Simulation summary

1. MgSc4Al5 (space group P4/mmm), -1.5% isotropic strain within the (001) plane: r2SCAN meta-GGA strain normal to the (001) plane 2.600 %
2. Li2AgYBr6 (space group C2): r2SCAN+rVV10 electrons per atom (filled shells, Ag 4d) 9.9, band centre from the valence band top (filled shells, Ag 4d) -1.88 eV, electrons per atom (filled shells, Y 4d) 1.7, electrons per atom (filled shells, Br 4p) 5.5, band centre from the valence band top (filled shells, Br 4p) -2.02 eV
3. HgC4N2H4Cl2 (space group C2/m): r2SCAN+rVV10 shear modulus 7.5 GPa, Young's modulus 20.3 GPa, Poisson ratio 0.34, density 3.50 g/cm³, hydrostatic bulk modulus 20.7 GPa, universal anisotropy index 4.2
4. Cs6Te2Se (space group Immm): r2SCAN+rVV10 energy above hull 23 meV/atom, cohesive energy 2.63 eV/atom, density 3.82 g/cm³, formation energy with spin-orbit coupling -1.253 eV/atom
5. ZnCrVO4 (space group Imma): r2SCAN+U (remark: In frozen waves, with the same functional and other k-points, the mode nearest to the one at 1098i cm⁻¹ lies at 881i, so that frequency is doubtful) bulk modulus 194 GPa
6. Mg4Sn3 (space group Immm): DFT-LDA density of states within about 0.2 eV of the Fermi level 0.372 states/eV per atom
7. Ti2TaAl (space group Cmcm): r2SCAN meta-GGA states at the Fermi level 0.63 per eV per atom
8. NiSi/Si(110) stack, with Ag segregated at the interface: r2SCAN meta-GGA interface energy 1.42 J/m²
9. C11H13CrNO5S (space group P-1): r2SCAN with spin–orbit coupling valence spin splitting 0.00 meV, valence spin splitting coefficient α 0.00 eV Å, conduction spin splitting 0.00 meV, conduction spin splitting coefficient α 0.00 eV Å
10. ordered In0.25Al0.75P0.5Sb0.5 (space group Cmm2), substitutional sulfur on the antimony site (S_Sb), S doping level: 25%: r2SCAN meta-GGA lattice constant a 8.142 Å, lattice constant b 8.251 Å, lattice constant c 5.943 Å, mean distance from the doped site to its 4 nearest neighbours 2.540 Å, change in volume per atom -3.745 %
11. Ge(111)/Y3Ge5(0001) heterointerface with P atoms occupying Ge sites, sheet concentration of 1.2×10¹⁴ atoms/cm²: HSE06 hybrid DFT (remark: an idealized interface; the same calculation in r2SCAN failed its lab check) energy relative to the main interface site (in place of Ge, in the interior of Ge) 0.60 eV, energy relative to the main interface site (in place of Ge, in the third atomic layer of Ge) 0.42 eV, energy relative to the main interface site (in place of Ge, in the first atomic layer of Ge) 0.00 eV, energy relative to the main interface site (in place of Ge, in the interior of Y3Ge5) -0.48 eV
12. BaAgZnBi2 (space group I-4m2): r2SCAN+rVV10 permittivity at 633 nm (ε1) 7.2, permittivity at 633 nm (ε2) 12
13. C7H7IN2O3 (space group P-1): r2SCAN+rVV10 hole mass (at 4° from [101]) 1.5 m_e, hole mass (at 23° from the normal to the ac plane) 11 m_e, hole mass (at 12° from [1−1−1]) 18 m_e
14. RbSr2RuO5 (space group Immm): r2SCAN meta-GGA electron density of states mass 11 m_e, effective density of conduction states at 300 K 8.8e+20 per cm³, distance to the next conduction band of its spin 0.00 eV, hole mass 8.1 m_e, hole density of states mass 11 m_e, effective density of valence states at 300 K 9.2e+20 per cm³
15. Np2Se5 (space group P42/nmc): r2SCAN meta-GGA magnetisation 0.49 T, spin polarisation at Fermi level 84 %
16. Gd2ZnGa3 (space group Cm): r2SCAN meta-GGA net magnetic moment 2.54 μB/atom